Computed values

We ran PBEsol on tetragonal Ba₅Bi₂OS in P4/mmm and found that its reciprocal of the direction-averaged inverse hole effective mass is 0.164 m₀, its Voigt–Reuss–Hill shear modulus is 21.16 GPa, its E_VRH is 53.28 GPa, its elastic stiffness coefficient c11 is 70.01 GPa and its elastic stiffness coefficient c12 is 19.39 GPa. We ran GLLB-SC on cubic Sr₃PCl₃ in Pm3̄m and found that its reciprocal of the direction-averaged inverse hole effective mass is 0.580 m₀. We ran r2SCAN on tetragonal KCdPO₄ in I4̄ (remark: doubtful) and found that its reciprocal of the direction-averaged inverse hole effective mass is 6.401 m₀. We ran PBEsol on monoclinic NaLiZn₂I₆ in Cm (remark: doubtful) and found that its reciprocal of the direction-averaged inverse hole effective mass is 0.718 m₀. We ran r2SCAN on orthorhombic NaSbO₃ in Cmcm (remark: doubtful) and found that its reciprocal of the direction-averaged inverse hole effective mass is 1.429 m₀. When ramsdellite TiO₂ in Pnma (+3% uniaxial strain along [010]) is calculated with PBEsol, the reciprocal of the direction-averaged inverse hole effective mass is 1.562 m₀, the energy relative to the unstrained structure is 10.09 meV/atom and the uniaxial stress (+ tensile, − compressive) is 9.339 GPa. As measured, unstrained TiO2 (anatase, I41/amd) has a hole mass of 0.8 m_e. We ran rVV10 on Ge2Sn2S3Te in Amm2 and found that its reciprocal of the direction-averaged inverse hole effective mass is 0.355 m₀. When orthorhombic BeMgCdSSe₂ in Pmm2 (1 + 1 superlattice) is calculated with mBJ (remark: doubtful), the reciprocal of the direction-averaged inverse hole effective mass is 0.715 m₀. We ran PBEsol on hexagonal CsLiTe in P6̄m2 (remark: doubtful) and found that its reciprocal of the direction-averaged inverse hole effective mass is 0.857 m₀. We ran r2SCAN+D3(BJ) on Ba2SrLu4O9 in R3 and found that its reciprocal of the direction-averaged inverse hole effective mass is 1.183 m₀, its highest Γ-point phonon frequency of the simulation cell is 697.8 cm-1 and its mixing enthalpy with respect to R3 Ba₃Lu₄O₉ and R3 Sr₃Lu₄O₉ is -11.57 meV/atom. We ran PBEsol on tetragonal LuZr₂NbO₈ in I4̄ (remark: doubtful) and found that its reciprocal of the direction-averaged inverse hole effective mass is 1.957 m₀. When cubic SnHg₃S₄ in P4̄3m is calculated with TM, the reciprocal of the direction-averaged inverse hole effective mass is 0.927 m₀. We ran PBEsol on tetragonal Mg₂CdZnTe₄ in I4̄2m (+2% biaxial strain in the (001) plane) and found that its reciprocal of the direction-averaged inverse hole effective mass is 0.301 m₀, its energy relative to the unstrained structure is 3.058 meV/atom and its half-trace of the in-plane stress tensor (compression negative) is 0.771 GPa. We ran PBEsol on tetragonal Sr₂PtH₄ in I4/mmm and found that its reciprocal of the direction-averaged inverse hole effective mass is 0.538 m₀, its Voigt–Reuss–Hill shear modulus is 26.89 GPa, its E_VRH is 67.91 GPa, its elastic stiffness coefficient c11 is 90.69 GPa and its elastic stiffness coefficient c12 is 25.49 GPa. We ran vdW-DF-C09 on α-SnSe in Pnma (+0.75% uniaxial strain along [001]) and found that its reciprocal of the direction-averaged inverse hole effective mass is 0.319 m₀. In the lab, unstrained SnSe (orthorhombic, distorted NaCl, Pnma) shows a hole mass of 0.15 m_e. When orthorhombic BaAgCuS₂ in Cmme is calculated with r2SCAN, the reciprocal of the direction-averaged inverse hole effective mass is 0.690 m₀.